Calculated properties

Compound; Symmetry; Theory; Remark; Result; measured
Zn₂OS; I-42d; r2SCAN, harmonic, at constant volume; -; r²SCAN-calculated harmonic lattice heat capacity C_v at 298 K 85.6 J/(mol K); -
NiMn₅; P-62m; PBEsol+DMFT; -; electronic heat capacity coefficient 29.556 mJ/(mol K²); -
Mn₂CuSe₂S₂; F-43m; r²SCAN; -; "energy above the hull (EAH) 8 meV per atom; E_coh 3.76 eV atom⁻¹; DOS at E_F 0.36 per eV per atom; Sommerfeld constant without mass enhancement 6.02 mJ/(mol K²); density 4.98 g/cm³"; -
La₅Ge₂Si; I4/mcm; r²SCAN; -; "energy above the hull (EAH) 43 meV per atom; E_coh 4.76 eV atom⁻¹; DOS at E_F 0.70 per eV per atom; Sommerfeld constant without mass enhancement 13.28 mJ/(mol K²); density 6.26 g/cm³"; -
LaF₃; Pnma; r2SCAN, quasi-harmonic to first order, at constant pressure, with the electrons' part, if any; -; r2SCAN-calculated heat capacity Cp at 300 K 90.0 J/(mol K); LaF3 (hexagonal, P-3c1): heat capacity = 99.6 J/(mol K)
BeCd₃Te₄; P-43m; r2SCAN, harmonic, at constant volume; -; r²SCAN-calculated harmonic lattice heat capacity C_v at 298 K 189.6 J/(mol K); -
AlGaN₂; P3m1; r²SCAN; -; "C_V at 50 K 4.4 J/(mol K); C_V at 100 K 18.4 J/(mol K); C_V at 200 K 45.2 J/(mol K); C_V at 298 K 64.8 J/(mol K); C_V at 600 K 88.4 J/(mol K); C_V at 1000 K 95.2 J/(mol K)"; -
46Al₂O₃-54ZrO₂ glass (mol%); -; r2SCAN+rVV10; a learned potential made the glass; "S_vib at T = 300 K 1.84 k_B per atom; ZPE 81.9 meV per atom"; -
PtNiCo₈Ir₄; C2; PBEsol+DMFT; -; electronic heat capacity coefficient 157.6 mJ/(mol K²); -
VTaSi₂As₂; P4mm; PBEsol+DMFT; -; electronic heat capacity coefficient 5.976 mJ/(mol K²); -
Sn₃AgSr₂; Pmm2; r²SCAN; -; "energy above the hull (EAH) 39 meV per atom; E_coh 3.26 eV atom⁻¹; DOS at E_F 0.34 per eV per atom; Sommerfeld constant without mass enhancement 4.80 mJ/(mol K²); density 5.69 g/cm³; ΔH_f (incl. SOC) -0.554 eV atom⁻¹"; -
MnN₄H₈Cl₂; C2/m; r2SCAN+rVV10; -; "lattice vibrational entropy at 50 K 21 J/(mol K); lattice vibrational entropy at 100 K 66 J/(mol K); lattice vibrational entropy at 200 K 148 J/(mol K); lattice vibrational entropy at 298 K 212 J/(mol K); lattice vibrational entropy at 600 K 354 J/(mol K); lattice vibrational entropy at 1000 K 489 J/(mol K)"; -
Y2CoCu; Amm2; r²SCAN; -; "energy above the hull (EAH) 54 meV per atom; E_coh 4.34 eV atom⁻¹; DOS at E_F 0.70 per eV per atom; Sommerfeld constant without mass enhancement 6.60 mJ/(mol K²); density 5.94 g/cm³"; -
Ga₃ZnSr₃; C2/m; r²SCAN; -; "energy above the hull (EAH) 33 meV per atom; E_coh 2.63 eV atom⁻¹; DOS at E_F 0.64 per eV per atom; Sommerfeld constant without mass enhancement 10.57 mJ/(mol K²); density 4.60 g/cm³"; -
In₃Ta₂HfTi₆; Cmmm; PBEsol+DMFT; -; electronic heat capacity coefficient 38.78 mJ/(mol K²); -
SnPd₅La; P4/mmm; r²SCAN; -; "energy above the hull (EAH) 64 meV per atom; E_coh 4.61 eV atom⁻¹; DOS at E_F 0.17 per eV per atom; Sommerfeld constant without mass enhancement 2.73 mJ/(mol K²); density 9.94 g/cm³; ΔH_f (incl. SOC) -0.649 eV atom⁻¹"; -